Task: estimate the r2SCAN result for MgGaCrS4 [Imma].
Answer: effective mass of electrons along the crystallographic c axis 0.38 m_e, b-axis electron effective mass 0.45 m_e and m_e* along a 0.52 m_e

Q: What does r2SCAN give for orthorhombic Al5AuPtCa [Imm2]?
A: The G-modulus is 52.2 GPa, the E is 133 GPa, the Poisson ratio (ν) is 0.27, the density is 6.35 g cm⁻³, the bulk modulus of elasticity is 95.0 GPa and the elastic anisotropy (universal index) is 0.06.

Task: estimate the r²SCAN+U result for tetragonal CrGeWO6 [P4_2nm].
Answer: effective mass of holes in the a–b plane 7.7 m_e and hole effective mass along c 2.9 m_e

Q: What does r2SCAN give for trigonal Ru2TlRb3O8 [P-3m1]?
A: The Curie–Weiss θ is -18 K.

Task: estimate the r2SCAN result for Co4RhAl5 [P4/mmm].
Answer: electric field gradient V_zz at Rh 2.39 ×10²¹ V/m² and EFG asymmetry parameter η at the Rh site 0.00

Task: estimate the r²SCAN+U+rVV10 result for K3NaV2Cl9 [C2/m].
Answer: m*_DOS (electrons) 8.4 m_e, CB effective density of states at 300 K 6.1e+20 cm⁻³, spacing of the two lowest conduction bands in the spin channel of the CBM 2.01 eV, hole effective mass m_p* 8.5 m_e, m_dh* 7.5 m_e and effective density of states in the valence band at 300 K 5.2e+20 cm⁻³

Task: estimate the r²SCAN+rVV10 result for monoclinic Ni2Te3Se [C2/m].
Answer: heat of formation -0.26 eV per atom

Task: estimate the r²SCAN+rVV10 result for orthorhombic Y3BBi [Cmmm].
Answer: average net Bader charge per Y atom 1.45 e, average net Bader charge per B atom -2.48 e and average net Bader charge per Bi atom -1.86 e

Task: estimate the r2SCAN result for orthorhombic SrSbO2Br [Cmcm].
Answer: volume 20.1 Å³ per atom

Task: estimate the r2SCAN result for Al2CrS4 [I-4] (at 600 K).
Answer: frequency below which phonons contribute 50% of κ_L 52 cm^-1 and frequency below which phonons contribute 90% of κ_L 136 cm^-1

Q: What does r²SCAN shifted to the HSE06 gap give for orthorhombic ZnMg14CaO16 [Pmmm]?
A: The refractive index in the long-wavelength limit is 1.72, the electronic contribution to the dielectric constant is 2.97, the index of refraction at 589 nm is 1.74, the long-wavelength birefringence is 0.008, the birefringence value (Δn) at λ = 589 nm is 0.009 and the constringence is 61.

In the lab, TlOH (phase not stated) shows a formation enthalpy of -56.9 kcal/mol (298 K). In the lab, TlOH (phase not stated) shows a density of 7.44 g/cm³ (298 K).
Q: What does r²SCAN+rVV10 give for TlOH [P21]?
A: The energy above hull (E_hull) is 0.0 meV per atom, the E_coh is 3.40 eV per atom, the density is 7.68 g cm⁻³ and the SOC-corrected formation energy is -0.844 eV per atom.

Q: What does PET-OMat-S (machine-learned potential) give for Fe3Co [Pmmn]?
A: The arithmetic mean of the Voigt and Reuss shear moduli is 104.6 GPa, the polycrystalline Young's modulus (Hill) is 258.6 GPa, the maximum zone-centre phonon frequency ω_max of the modelled cell is 285.1 cm^-1, the Poisson's ratio (Voigt–Reuss–Hill average) is 0.236, the longitudinal sound speed in the polycrystalline material is 5.833 km/s and the transverse sound velocity v_t of the polycrystalline aggregate is 3.427 km/s.

Q: What does r²SCAN+U+rVV10 give for Cs6Fe3Br14 [P1]?
A: The Curie–Weiss θ is -0.72 K.

Task: estimate the r²SCAN+rVV10 result for orthorhombic InScBa2Se5 [Cmc2_1].
Answer: spontaneous polarization P_s 28.0 μC/cm², ferroelectric switching barrier (upper bound) 141 meV per atom, polar double-well depth (upper bound) 141 meV per atom, upper bound on the theoretical polarization switching field 69.3 MV/cm and energy of the nonpolar reference structure relative to the polar phase 141 meV per atom

Q: What does SevenNet-l3i5 (machine-learned potential) give for a neutral copper vacancy (site 1 of 5) in monoclinic Cu5Si [Cm] (36-atom cell, Cu-rich)?
A: The defect formation energy is 0.69 eV.